double perovskite Cs2AgInF6 (Fm-3m); hybrid DFT (HSE06); cell volume 768.0 Å³; number of formula units Z 4; volume per atom 19.20 Å³
In3Cu5O4 (Pm, No. 6); MACE-MPA-0 (machine-learned potential); cell volume 198.3 Å³; number of atoms in the cell 12
Ba2AuAg3Sn4 (P-4m2, No. 115); BEEF-vdW; cell volume (Z = 1) 282.3 Å³; volume per atom 28.23 Å³
MgZnSnIrSbO8 (P2_1, No. 4); DFT (r2SCAN); cell volume 308.9 Å³; number of atoms in the cell 26; volume per atom 11.88 Å³
Al7AsSb6 (I-4m2); DFT (PBEsol); cell volume (28 atoms) 789.9 Å³
La4ZrTi3Si4 (I-42m); DFT (r2SCAN); cell volume 560.1 Å³; number of atoms in the cell 24; volume per atom 23.34 Å³
HfSbCl (P3m1, No. 156); PBE+D3(BJ); cell volume (3 atoms) 69.28 Å³; volume per atom 23.09 Å³
In2ZrNb2S6 (R32, No. 155); r2SCAN+rVV10; cell volume (hexagonal axes) 739.9 Å³; number of atoms in the cell 33
monoclinic Lu2O3 (C2/m, No. 12); DFT (PBEsol); cell volume 380.4 Å³; number of atoms in the cell 30
MgZrNi2 (P4/mmm, No. 123); PET-OMat-S (machine-learned potential); cell volume 61.33 Å³; number of atoms in the cell 4
PtSe2 (P-3m1); RPBE (remark: it relaxed far from the starting structure); cell volume (3 atoms) 98.28 Å³; volume per atom 32.76 Å³
2H-Si; rVV10; cell volume (4 atoms) 82.49 Å³